compound, symmetry, theory, remark, directionally averaged lattice thermal conductivity κ_L at 300 K [W/m·K], c-axis component of the lattice thermal conductivity tensor at 300 K [W/m·K], "isotopically pure lattice thermal conductivity κ_pure at 300 K, averaged over x, y and z [W/m·K]", extraordinary minus ordinary refractive index
tetragonal Hf2N2O, "I4/mmm, no. 139", PBEsol, doubtful: two programs disagree under PBEsol, 25.17, 16.54, 25.28, -0.445